Calculated properties

Compound, Symmetry, Functional, Result
Ga4SiSe4, "I-4, no. 82", PBE, volume per atom 25.2 Å3/atom
TlMnCl4, "R-3, no. 148", r²SCAN, ρ 4.11 g/cc; energy relative to competing phases 5 meV/atom; E_coh 3.06 eV per atom